formula  space group  theory  remark  magnetic moment [μB per formula unit]
Co<sub>2</sub>MnNi<sub>3</sub>O<sub>8</sub>  R-3m  r²SCAN  -  0.99
NiV<sub>9</sub>O<sub>15</sub>  P-1  r2SCAN+U  -  15.0
Mg3V2O8  Cmce  r2SCAN+rVV10  -  0.00
rhombohedral LuOsH6  No. 166  HISS  another spin order may be lower  1.00
NaBaPO<sub>4</sub>  P3m1  GGA-PBE  -  0.00
Ba<sub>2</sub>Mn(AsO<sub>4</sub>)<sub>2</sub>  P-1  r2SCAN+U  -  0.00
MgBeH<sub>4</sub>  Cmcm  r²SCAN  -  0.00
tetragonal Cs2RhCl6  No. 139  r2SCAN+rVV10  -  1.00